Simulation summary

## BaTiB2O6 [#31]
r2SCAN, of the electrons alone, at long wavelengths results
refractive index: 1.836
n_max − n_min: 0.006

## calcium hydride fluoride [#216]
r2SCAN results
ρ: 2.50 g cm⁻³
formation energy with respect to competing phases: 24 meV per atom
E_coh per atom: 4.20 eV per atom